Simulation summary

formula & space group & case & method & remark & result \\
\hline
Ca2AlMoO6 & P21/c & - & r2SCAN+U & - & Ca a-axis RMS displacement at 298 K 0.081 angstrom; r.m.s. amplitude of vibration of calcium parallel to the b axis at 298 K 0.082 angstrom; Ca c-axis RMS displacement at 298 K 0.081 angstrom; Al a-axis RMS displacement at 298 K 0.061 angstrom; r.m.s. amplitude of vibration of aluminum parallel to the b axis at 298 K 0.059 angstrom; Al c-axis RMS displacement at 298 K 0.059 angstrom \\
Rb$_{2}$CuRhBr$_{6}$ & P$\bar{3}$m1, No. 164 & - & r2SCAN+rVV10 & - & m*$_{DOS}$ (electrons) 2.3 m_e; N$_{C}$ (300 K) 9e+19 cm^-3; energy offset of the second conduction band from the first 0.42 eV; effective hole mass 9.0 m_e; hole DOS effective mass 22 m_e; effective density of states in the valence band at 300 K 2.6e+21 cm^-3 \\
ferroelectric lithium niobate & - & Ta$_{\mathrm{Li}}$ center & r2SCAN with HSE06 band edges & further charges may be stable & (4+/3+) CTL above the VBM 4.10 eV; (4+/3+) CTL below the CBM 0.93 eV \\
CaTlSCl & - & sheet & HSE06 hybrid DFT & doubtful & EA 3.95 eV \\
Er3Si5 on ZnSe(001) & - & - & r2SCAN with HSE06 band edges & this method failed a lab check: a barrier's change between two contacts on one III–V crystal; this method failed a lab check: a barrier's change between two nitrides or other such compounds on Si or Ge; 4f levels left out & barrier height Φ$_{Bn}$ 1.03 eV; barrier height Φ$_{Bp}$ 1.26 eV \\
Ba$_{2}$MgGa$_{2}$P$_{4}$ & C2/m, No. 12 & Fe$_{\mathrm{Mg}}$ center, at the chemical potential limit most favorable to the defect & r2SCAN with HSE06 band edges & - & formation energy (charge +4, Fermi level at VBM) 0.07 eV; formation energy (charge +3, Fermi level at VBM) -0.06 eV; formation energy (charge +2, Fermi level at VBM) 0.23 eV; formation energy (charge +1, Fermi level at VBM) 1.01 eV; formation energy (charge 0, Fermi level at VBM) 1.29 eV; formation energy (charge -1, Fermi level at VBM) 2.95 eV \\
erbium chloride & C2/m, No. 12 & T = 300 K & r2SCAN+rVV10 & - & median MFP of heat-carrying phonons 14 nm; median speed of heat-carrying phonons 1.5 km/s; median τ of heat-carrying phonons 8.8 ps \\
Ge$_{0.5}$Ti$_{0.5}$O$_{2}$ & P4$_{2}$/mnm, No. 136 & substitutionally disordered alloy & HSE06 hybrid DFT & - & calculated band gap E$_{g}$ 3.33 eV \\